Simulation summary

| formula | symmetry | method | result |
|---|---|---|---|
| TaTiBa2S6 | R-3m | DFT (r2SCAN) | electron mass (in the ab plane) 0.54 m_e; electron mass (along c) 0.58 m_e |
| Bi2PdCs2 | Cmcm | SG4 | energy of formation -0.4 eV per atom |
| AuAgNb | P4/nmm | DFT (r2SCAN) | nearest neighbours (Ag–Ag) 2.85 Å; nearest neighbours (Au–Au) 2.85 Å; nearest neighbours (Nb–Nb) 2.85 Å |
| La2(SeO4)3 | C2/c | r²SCAN+SOC | valence spin splitting 0.00 meV; valence spin splitting coefficient α 0.00 eV Å; conduction spin splitting 0.00 meV; conduction spin splitting coefficient α 0.00 eV Å |